* ZrTiOSe (space group P-6m2): LDA density of electronic states g(E) within roughly 0.2 eV on either side of the Fermi level 0.677 states/eV per atom
* In3Rh4Sc (space group Pmmm, #47), +3% uniaxial strain along [010], other dimensions held: PBEsol density of electronic states g(E) within roughly 0.2 eV on either side of the Fermi level 0.301 states/eV per atom, ΔE vs. the undeformed cell 10.17 meV atom⁻¹, uniaxial stress (tension positive) 6.890 GPa
* scandium sesquiselenide (space group Immm, #71), on the lattice of Ag2Se3: r²SCAN+SOC density of electronic states g(E) within roughly 0.2 eV on either side of the Fermi level 0.645 states/eV per atom
* Ga2PSb (space group R3m, #160), -2.4% uniaxial strain along [0001]: r²SCAN+SOC density of electronic states g(E) within roughly 0.2 eV on either side of the Fermi level 0.018 states/eV per atom